DFT results

Ag2CdGeTe4 (I-4) was studied in G0W0@r2SCAN (with r2SCAN's spin-orbit coupling added), where its calculated least direct gap by G0W0 with spin-orbit coupling equals 0.55 eV and its calculated excess of the least direct gap over the band gap by G0W0 with spin-orbit coupling equals 0.00 eV.